cubic TaW (Pm-3m); r2SCAN; volume of the unit cell (Z = 1): 33.58 Å³
LiAg2Al (Fm-3m); PBE; cell volume (16 atoms): 253.9 Å³
BaYGaTaN3 (Cmcm); r2SCAN; volume of the conventional unit cell: 490.6 Å³; number of atoms in the cell: 28
Bi16Te23 (R3m); r²SCAN+rVV10; volume of the unit cell (hexagonal axes, 117 atoms): 4146 Å³
Ba6AgIn5 (Cmmm); r2SCAN; conventional cell volume: 912.2 Å³; number of formula units Z: 2
tetragonal WRuIr2 (I4/mmm); LDA; volume of the conventional unit cell (Z = 2): 111.7 Å³; volume per atom: 13.97 Å³
bcc Fe (Im-3m); MACE-MPA-0 (machine-learned potential); volume of the conventional unit cell (2 atoms): 23.80 Å³
orthorhombic Pd4Ni2Pt3 (Fmm2); r2SCAN (remark: doubtful); unit cell volume: 512.8 Å³; number of atoms in the cell: 36
cubic AgPb (Pm-3m); PBE; unit cell volume (Z = 1): 49.12 Å³
trigonal HfW2C3 (P-3m1); r2SCAN; unit cell volume (6 atoms): 65.75 Å³
LiBaPtGe (P21/m); PBE; conventional cell volume: 200.7 Å³; number of formula units Z: 2
rhombohedral Ni2PF (R-3m); PBEsol; conventional cell volume (hexagonal axes, Z = 3): 129.1 Å³